First-principles data

Q: What does DFT-r2SCAN give for sodium nickel iridium boride (Na4Ni3Ir5B8) (P2)?
A: The density ρ is 8.17 g/cm3, the formation energy ΔEcp relative to the most competing phases is 38 meV atom⁻¹, the cohesive energy (E_coh) is 5.46 eV per atom and the D(EF) is 0.20 per eV per atom.